{"compound": "Ca1 O1 Te1 Zn1", "space_group": "P6_3mc, No. 186", "method": "GGA-PBEsol", "unit cell volume [Å³]": 166.9, "number of formula units Z": 2, "volume per atom [Å³]": 20.86}
{"compound": "Nb1 O3 Rb1", "space_group": "R-3, No. 148", "method": "r²SCAN", "volume of the unit cell (hexagonal axes) [Å³]": 488.4, "number of formula units Z": 6}
{"compound": "Br2 Cs1 S1", "space_group": "C2, No. 5", "method": "r2SCAN+rVV10", "unit-cell volume [Å³]": 670.2, "number of atoms in the cell": 16, "volume per atom [Å³]": 41.89}
{"compound": "Ba3 In4 Ir4", "space_group": "I-43m, No. 217", "method": "r²SCAN", "cell volume [Å³]": 569.8, "number of atoms in the cell": 22}
{"compound": "Co2 Hf1", "space_group": "Fd-3m, No. 227", "method": "GGA-PBE", "remark": "doubtful", "volume of the unit cell [Å³]": 327.4, "number of atoms in the cell": 24, "volume per atom [Å³]": 13.64}
{"compound": "Cd1 O4 S1", "space_group": "Cmcm, No. 63", "method": "r²SCAN", "conventional cell volume (24 atoms) [Å³]": 292.6, "volume per atom [Å³]": 12.19}
{"compound": "bcc V", "method": "WC", "unit cell volume (2 atoms) [Å³]": 25.95}
{"compound": "Br2 F2 Nb1", "space_group": "Immm, No. 71", "method": "r2SCAN+D4", "unit cell volume (20 atoms) [Å³]": 440.4}
{"compound": "Ga2 Ir1 O6", "space_group": "Pnnm, No. 58", "method": "r2SCAN+D3(BJ)", "cell volume (Z = 2) [Å³]": 190.5, "volume per atom [Å³]": 10.58}
{"compound": "As1 H1 Sr1", "space_group": "R3m, No. 160", "method": "BLYP", "volume of the unit cell (hexagonal axes, Z = 3) [Å³]": 215.1, "volume per atom [Å³]": 23.90}
{"compound": "Al3 La3 Rh1 Sn2", "space_group": "P-62m, No. 189", "method": "GGA-PBEsol", "unit cell volume [Å³]": 214.9, "number of atoms in the cell": 9, "volume per atom [Å³]": 23.88}
{"compound": "orthorhombic PtSi", "space_group": "Pnma, No. 62", "method": "GGA-PBE", "volume of the unit cell (8 atoms) [Å³]": 122.9}